Calculated properties

1. C22H24N4NiO8 (space group P-1): r²SCAN+rVV10 mean atomic volume 9.2 Å³ per atom
2. zinc gallium tin aluminum oxide glass (Zn0.76Ga0.09Sn0.08Al0.07O1.16): r²SCAN with HSE06's shift (remark: a learned potential made the glass) refractive index at 633 nm 2.007
3. Ni3Mn2Cr(PO4)6 (space group P1, no. 1): r²SCAN+U slope of ln(magnetic moment) vs. ln(volume) 1.22
4. AlHI (space group Immm, no. 71): r²SCAN (remark: doubtful: it relaxed to a cell whose proportions differ from the given one's by over 8%) lowest zone-center optical phonon frequency (negative if imaginary) -53.12 1/cm, average high-frequency dielectric constant 6.219, orientationally averaged refractive index in the long-wavelength limit 2.494
5. CsCl-type RhIn (space group Pm-3m), -1.6% biaxial strain in the (110) plane: r²SCAN theoretical density 11.17 g/cm³, nearest-neighbor distance averaged over all atoms 2.730 Å, shortest Rh–neighbor distance in the first coordination shell 2.730 Å, distance from Rh to its farthest first-shell neighbor 2.790 Å, relative change in the (110) interplanar spacing 1.594 %
6. Na3MgRu2O6 (space group P-1, no. 2): r²SCAN magnetic ordering temperature in the mean-field approximation 256 K, asymptotic Curie temperature 223 K
7. Sc7In3N2 (space group I4/mmm, no. 139), (001) face: r²SCAN γ_surf 0.68 J m⁻²
8. PtRh3 (space group Pm-3m, no. 221): DFT-LDA lowest zone-center optical phonon frequency (negative if imaginary) 170.8 1/cm
9. Zr2Pd2AlBi (space group I-42d, no. 122): r²SCAN electron polaron coupling constant α 0.163, electron polaron binding energy 4.1 meV, polaronic electron mass 0.60 m₀, dimensionless Fröhlich hole–phonon coupling constant 0.268, hole polaron binding energy 6.8 meV, mean longitudinal optical phonon energy 25 meV
10. GaAs (110)–Ru interface: r²SCAN with HSE06 band edges (remark: this method failed a lab check: a barrier's change between two contacts on one III–V crystal; this method failed a lab check: a barrier's change between two nitrides or other such compounds on Si or Ge) electron injection barrier 0.336 eV, hole injection barrier 0.890 eV [experiment: Ru on GaAs: Schottky barrier for electrons = 0.87 eV (300 K, n-type; average where reported values spread)]
11. Cu2Mg7O9 (space group P-1, no. 2): r²SCAN shifted to the HSE06 gap lowest photon energy with direct absorption coefficient α_dir ≥ 1 μm⁻¹ 3.66 eV, theoretical absorption onset relative to the band gap 0.06 eV, lowest photon energy with direct absorption coefficient α_dir ≥ 10 μm⁻¹ 3.79 eV, direct optical absorption coefficient α at λ = 589 nm 0.00 per μm, limiting efficiency of a 0.5-micrometre-thick solar cell based on the direct absorption spectrum 0.6 %
12. MnNi6In (space group P4/mmm, no. 123): r²SCAN In quadrupolar coupling constant C_Q (absolute value) 15.5 MHz, maximum indium nuclear quadrupole resonance (NQR) frequency 2.58 MHz